Computed values

[r²SCAN] Cu7Pd6 (P6_3/mmc): net moment = 0.00 μB per formula unit
[r²SCAN+rVV10] CoMnTe2 (P-4m2) (remark: other calculations of this phase find no net moment): net moment = 5.56 μB per formula unit
[r²SCANh] strontium copper oxychloride (I4/mmm) (remark: in its own antiferromagnetic order): net moment = 0.00 μB per formula unit
[r²SCAN] La2IO6Cl (P2_1/c): net moment = 0.00 μB per formula unit
[r²SCAN+rVV10] BiLi5S4 (R-3m): net moment = 0.00 μB per formula unit
[r²SCAN] dinickel phosphide (Pnma): net moment = 0.00 μB per formula unit
[r²SCAN+rVV10] Cu2CdGeTe2Se2 (C2): net moment = 0.00 μB per formula unit
[r²SCAN] zinc metasilicate ilmenite: net moment = 0.00 μB per formula unit
[r²SCAN+U] MnCs4F6 (R-3c): net moment = 5.00 μB per formula unit
[r²SCAN+rVV10] BiPd2Ba (Pmmn): net moment = 0.00 μB per formula unit
[GGA-PBE] LaC2 (Pa-3): net moment = 0.00 μB per formula unit
[HSE06+D3] ScGeTe4 (Cmc21): net moment = 0.00 μB per formula unit
[PBE+D3] SnAgCe (P6_3mc) (remark: other calculations of this phase find no net moment): net moment = 0.98 μB per formula unit
[GGA-PBEsol] CeCuOS (P4/nmm): net moment = 0.97 μB per formula unit
[r²SCAN] LaAg3F12 (R3): net moment = 0.00 μB per formula unit
[r²SCAN+rVV10] Sr3SnSe4 (I4132): net moment = 0.00 μB per formula unit
[r²SCAN+U] TiFe2Sr3O9 (P4/mmm): net moment = 8.00 μB per formula unit
[r²SCAN+rVV10] AlMg4Na (P-6m2): net moment = 0.00 μB per formula unit
[PBE+U] Ta2V2BaO9 (Cmc2_1) (remark: another spin order may be lower): net moment = 4.00 μB per formula unit
[GGA-PBEsol] Zr15N16 (P-1): net moment = 0.00 μB per formula unit
[r²SCAN+U+rVV10] FrRaCrF5 (I4/mmm): net moment = 0.00 μB per formula unit
[AM05+SOC] Fe2RhCo2NiGa2 (P-4m2) (remark: another spin order may be lower): net moment = 8.98 μB per formula unit
[r²SCAN] CdHgRb2F6 (I4/m): net moment = 0.00 μB per formula unit
[r²SCAN] NiBO3 (R-3): net moment = 1.0 μB per formula unit
[GGA-PBE] UMo7 (Im-3m): net moment = 0.00 μB per formula unit
[r²SCAN] WNb2Ba4O12 (R-3m): net moment = 0.00 μB per formula unit
[r²SCAN] AlOs2Tb2 (Immm) (remark: 4f moments left out): net moment = 0.00 μB per formula unit
[r²SCAN+rVV10] TaTl3TeS3 (R3m): net moment = 0.00 μB per formula unit
[optB88-vdW] FeCo (Cmmm): net moment = 4.28 μB per formula unit
[GGA-PBEsol] GaRh3Ca2 (R-3m): net moment = 0.00 μB per formula unit
[r²SCAN+rVV10] scandium oxyiodide (Pmmn): net moment = 0.00 μB per formula unit
[r²SCANh] Ta2Ga9Ca8FrSi6TeO42 (C2): net moment = 0.00 μB per formula unit